Calculated properties

PbVO₄ (space group I4₁/a, no. 88) by r2SCAN+U -> unit cell volume 300.2 Å³, number of atoms in the cell 24, volume per atom 12.51 Å³
GaNbC₂ (space group P6₃mc, no. 186) by RPBE -> unit-cell volume (8 atoms) 111.7 Å³
La2O3 (space group R-3c) by AM05 -> volume of the unit cell (hexagonal axes, Z = 6) 520.8 Å³, volume per atom 17.36 Å³
Cu4InSb (space group F-43m) by vdW-DF-cx -> unit cell volume 370.7 Å³, number of formula units Z 4
PbBi₂ZrO₆ (space group I4̄2m, no. 121) by SevenNet-l3i5 (machine-learned potential) -> cell volume 325.4 Å³, number of atoms in the cell 20
double perovskite Pb₂FeMoO₆ by mBEEF -> unit cell volume (40 atoms) 504.9 Å³
TiTaC (space group P3m1, no. 156) by PBEsol -> volume of the unit cell (3 atoms) 39.40 Å³
LiAlTaP₃ (space group Ama2, no. 40) by PBEsol -> conventional cell volume (Z = 4) 463.5 Å³
Nb5CoSi2 (space group P-4m2) by r2SCAN -> unit cell volume (8 atoms) 124.6 Å³, volume per atom 15.57 Å³
Zr₁₂TlPbC₆Te₄ (space group P6̄, no. 174) by r2SCAN -> cell volume V (Z = 1) 440.9 Å³, volume per atom 18.37 Å³
CuCoF₆ (space group P2₁/c, no. 14) by r2SCAN+U -> unit cell volume 184.0 Å³, number of atoms in the cell 16
Hf₂N₂Se (space group P3̄m1, no. 164) by PBEsol -> unit cell volume 73.04 Å³, number of formula units Z 1
HgZn₂Sn (space group F4̄3m, no. 216) by PET-OMat-S (machine-learned potential) -> volume of the conventional unit cell 348.2 Å³, number of formula units Z 4
Li (space group Im-3m) by PBEsol -> unit-cell volume (2 atoms) 40.29 Å³
SnSi₄C (space group Cm, no. 8) by r2SCAN -> volume of the unit cell (Z = 2) 224.7 Å³
Cs₂GeF₆ (space group Fm3̄m, no. 225) by LDA -> unit cell volume 637.6 Å³, number of atoms in the cell 36
YTeF (space group P4/nmm, no. 129) by PBEsol -> cell volume V (Z = 2) 119.2 Å³
BaHfRuAs2 (space group I-4m2) by SevenNet-0 (machine-learned potential) -> unit cell volume 236.5 Å³, number of atoms in the cell 10, volume per atom 23.65 Å³
BeAl₂Te₄ (space group I4̄, no. 82) by HSE06 -> volume of the conventional unit cell (Z = 2) 405.0 Å³, volume per atom 28.93 Å³
ordered VGe₀.₅Si₀.₅As (space group P4̄m2, no. 115) by revTPSS -> unit cell volume 86.70 Å³, number of atoms in the cell 6
CuMnOF₃ (space group P2₁, no. 4) by PBE+U -> unit cell volume 153.0 Å³, number of atoms in the cell 12
UPdZn4 (space group F-43m) by vdW-DF-cx -> unit cell volume 394.3 Å³, number of formula units Z 4
Cs₃RhF₆ (space group R3̄, no. 148) by PET-MAD-S 1.6 (machine-learned potential) -> volume of the conventional unit cell (hexagonal axes) 637.5 Å³, number of atoms in the cell 30
ReF6 (space group P-31m) by rev-vdW-DF2 -> cell volume (7 atoms) 98.72 Å³